MgSb4Te7 in P-3m1; rev-vdW-DF2; volume of the unit cell (Z = 1) 381.0 Å³